Calculated properties

According to HSE06 with spin–orbit coupling, conduction electrons in triclinic InPSe₃S in #1 has a highest power factor over relaxation time (with a coefficient of at least 100 microvolt per K, 300 K) of 4.3 ×10¹⁰ W/(m K² s) and a highest power factor over relaxation time (with a coefficient of at least 100 microvolt per K, 600 K) of 16 ×10¹⁰ W/(m K² s).
At the r2SCAN meta-GGA level, Hg2(AsO4)F in C2/c shows an energy above hull of 0.0 meV/atom, a cohesive energy of 3.09 eV/atom, a density of 7.54 g/cm³ and a formation energy with spin-orbit coupling of -1.070 eV/atom.
At the r2SCAN meta-GGA level, Y2CS in R-3m (remark: without LO-TO splitting) shows a highest zone-center phonon of 477 cm⁻¹.
At the r2SCAN meta-GGA level, La3YSc2O6 in C2/m (+0.5% uniaxial strain along [001]) shows a density of states within about 0.4 eV of the Fermi level of 0.329 states/eV per atom, an energy relative to the unstrained cell of 0.212 meV/atom and a uniaxial stress, positive in tension of 0.704 GPa.
According to r²SCAN+rVV10, Sr2ZnBi2 in Ibam has a reflectance (450 nm) of 46 %, a reflectance (550 nm) of 43 %, a reflectance (633 nm) of 44 % and a reflectance (650 nm) of 43 %.
According to r2SCAN meta-GGA, tetragonal BaLa₂FeS₅ in #140 has an elastic constant (C11) of 105 GPa, an elastic constant (C12) of 43.6 GPa, an elastic constant (C13) of 38.9 GPa, an elastic constant (C33) of 106 GPa, an elastic constant (C44) of 37.7 GPa and an elastic constant (C66) of 39.1 GPa.
According to r2SCAN meta-GGA, Ni5AuAl4 in P4/mmm has a formation energy of -0.53 eV per atom.
According to r²SCAN+rVV10, triclinic CdGa₂TeSe₃ in #1 has a mean Bader basin volume (Cd) of 22.1 Å³, a mean Bader basin volume (Ga) of 15.5 Å³, a mean Bader basin volume (Te) of 38.7 Å³ and a mean Bader basin volume (Se) of 32.7 Å³.
At the r2SCAN meta-GGA level, tin-119 Mössbauer spectra of rhombohedral Na₃Pu₃SnS₈ in #166 shows an isomer shift against CaSnO3 or SnO2 (Sn) of 1.40 mm/s, a quadrupole splitting (Sn) of 0.11 mm/s, a field gradient Vzz (Sn) of -1.32 ×10²¹ V/m² and a field gradient's asymmetry (Sn) of 0.00.
At the r2SCAN meta-GGA level, HfTiZn in P4/nmm shows a volume of 17.8 Å³ per atom.
At the r2SCAN meta-GGA level, migration of the magnesium interstitial in SiGe (ordered zinc-blende, charge state +2) shows a migration barrier (in all three dimensions) of 0.94 eV.
According to r2SCAN meta-GGA, orthorhombic V₉Cu in #65 has a colour CIELAB (L*) of 78, a colour CIELAB (a*) of -1, a colour CIELAB (b*) of 2 and a colour CIELAB (C*) of 2.
At the r2SCAN meta-GGA level, hexagonal CaAgGa in #187 shows a permittivity at 633 nm (ε1) of -9.9 and a permittivity at 633 nm (ε2) of 10.
According to r2SCAN meta-GGA, tetragonal Sc₄HfAu₅ in #123 has a bulk modulus of 122 GPa.
At the r2SCAN meta-GGA level, triclinic InSbS₄ in #2 (remark: doubtful: it includes the strain energy of another functional's geometry) shows a formation energy of -0.33 eV per atom.
At the r2SCAN meta-GGA level, tetragonal Ca₂Au₄Zn₃Al in #115 shows an absorption of a small sphere in water (400 to 700 nm) of 23 μm²/μm³ and an absorption of a small sphere in water (700 to 1350 nm) of 2.8 μm²/μm³.
At the r2SCAN meta-GGA level, orthorhombic Sr₃Hf₂O₇ in #68 shows a field gradient Vzz (Hf) of 1.21 ×10²¹ V/m², a field gradient's asymmetry (Hf) of 0.04, a quadrupole coupling size (Hf) of 98.3 MHz and a highest NQR line (Hf) of 21.1 MHz.
According to r²SCAN+rVV10, tetragonal Tl₂MnSiSe₄ in #121 has a formation energy of -0.65 eV per atom.
According to PET-OMAD-S (machine-learned potential), W2SO5 in P4mm (remark: doubtful: the cell and its end members may not have kept one structure) has an energy of mixing from WO3 and WS3 in the P4/nmm structure of 36.89 meV/atom.
According to r²SCAN+rVV10, tetragonal Ba₂HfS₄ in #139 has a shear modulus of 34 GPa and a Young's modulus of 86 GPa.
According to r²SCAN+rVV10, orthorhombic Li₂AgBr₂Cl in #36 has a mean Bader basin volume (Li) of 3.7 Å³, a mean Bader basin volume (Ag) of 24.3 Å³, a mean Bader basin volume (Br) of 41.4 Å³ and a mean Bader basin volume (Cl) of 32.8 Å³.
According to r²SCAN+rVV10, tetragonal Cu₂MgSnTe₄ in #121 has a hole mass (in the ab plane) of 0.54 m_e and a hole mass (along c) of 0.60 m_e.
At the r²SCAN+rVV10 with HSE06 band edges level, a tetragonal V₃B₂(110)/trigonal CaMg₂N₂(0001) stack (remark: this method failed a lab check: a barrier's change between two metals on one substrate) shows an electron barrier of 1.41 eV and a hole barrier of 1.89 eV.
At the r²SCAN+rVV10 level, orthorhombic Ag₂CdSiTe₂Se₂ in #42 shows an electron mass (along a) of 0.11 m_e, an electron mass (along b) of 0.11 m_e and an electron mass (along c) of 0.14 m_e.
According to HSE12, NiAs-type MgSe has a calculated smallest direct gap of 3.800 eV. In experiments on MgSe (zincblende, F-43m), the band gap is 4.0 eV.
According to r²SCAN+rVV10, C6H7N3O2 in P21/c has a distance to the next valence band of 0.00 eV.
At the DFT (PBEsol) level, tetragonal HfTaMn₂ in #123 (remark: doubtful: it relaxed to a cell whose proportions differ from the given one's by over 8%) shows a magnetic moment of 0.09 μB per atom.
According to DD-RSH-CAM, interstitial hydrogen (Hᵢ) in tetragonal MgCd₄Se₅ in #82 has a transition level above valence band (+1/-1) of 2.19 eV and a transition level below conduction band (+1/-1) of 0.32 eV.
At the r²SCAN+U level, Mg30CoVO32 in P4/mmm shows a field gradient Vzz (Co) of 9.69 ×10²¹ V/m², a field gradient's asymmetry (Co) of 0.75, a quadrupole coupling size (Co) of 98.4 MHz, a highest NQR line (Co) of 19.8 MHz, a field gradient Vzz (V) of -0.21 ×10²¹ V/m² and a field gradient's asymmetry (V) of 0.98.
According to DD-RSH-CAM, a vacancy on the nitrogen sublattice (V_N) in tetragonal MgGa₂GeN₄ in #121 has a transition level above valence band (0/-1) of 3.77 eV and a transition level below conduction band (0/-1) of 0.17 eV.
According to r2SCAN meta-GGA, triclinic Ca₃C₃S in #1 has an electrons per atom (filled shells, C 2p) of 3.6, an electrons per atom (filled shells, S 3p) of 5.4 and a band centre from the valence band top (filled shells, S 3p) of -2.94 eV.
According to r²SCAN+rVV10, tetragonal LiTlI₄ in #82 has a distance to the next valence band of 0.00 eV.